Simulation summary

[r2SCAN] Ca5ScAg6 in Cmmm: calcium 3d density of states at the Fermi energy per eV per calcium atom = 0.68, scandium 3d density of states at the Fermi energy per eV per scandium atom = 1.78, silver 4d density of states at the Fermi energy per eV per silver atom = 0.039
[r2SCAN+rVV10] orthorhombic WTe2, dilute-limit Cu incorporation (remark: it replaces W; with a chemical potential of -0.34 eV for the replaced atom): enthalpy of dissolution of the solute from its elemental form = 1.31 eV
[HSE06+D3] Cu3SnO5 in P1: formation energy per atom = -0.95 eV atom⁻¹
[r2SCANh] cubic PbZrO3 in Pm-3m: calculated electronic band gap = 3.52 eV
[r2SCAN] Ra2CuHgO4 in P4/mmm: electron effective mass in the ab plane = 0.60 m_e
[r2SCAN+U] Ca3Mn2Ge3O12 in I41/a: root-mean-square displacement of calcium along the c axis at 298 K = 0.079 Å, rms displacement of Ca perpendicular to c at 298 K = 0.081 Å, root-mean-square displacement of manganese along the c axis at 298 K = 0.064 Å, rms displacement of Mn perpendicular to c at 298 K = 0.066 Å, root-mean-square displacement of germanium along the c axis at 298 K = 0.064 Å, rms displacement of Ge perpendicular to c at 298 K = 0.068 Å
[LDA] Hf3NbCN3 in I4mm (remark: doubtful: it includes the strain energy of another functional's geometry): formation energy per atom = -1.77 eV atom⁻¹
[r2SCAN] HfIrPdZn in I-4m2: volume = 15.6 Å^3/atom
[r2SCAN with HSE06 band edges] BaLa2ZnS5 in I4/mcm, F dopant on a S site (FS), Wyckoff position 4c at (0, 0, 0), growth conditions giving the defect its lowest formation energy: E_form (EF at midgap) = 0.13 eV
[r2SCAN] Sr2IrPd3Sb4 in P-4m2: absorptive part of the interband relative permittivity at 3 eV = 6.8, absorptive part of the interband relative permittivity at 5 eV = 7.7
[HSEsol] TiNiGe in P-62m: calculated electronic band gap = 0.00 eV
[r2SCAN+SOC] CsTcO4 in Pnma, conduction-band electrons (remark: The electrons are so heavy that they may hop rather than move in bands, which the calculation assumes): maximum PF/τ at 300 K = 6.9 ×10¹⁰ W/(m K² s), maximum PF/τ at 600 K = 8.7 ×10¹⁰ W/(m K² s), maximum PF/τ at 900 K = 7.5 ×10¹⁰ W/(m K² s)